DFT results

| formula | symmetry | functional | cell volume per atom [Å^3/atom] |
|---|---|---|---|
| Cs3SmTb2Te6 | C2/m | r²SCAN+rVV10 | 39.4 |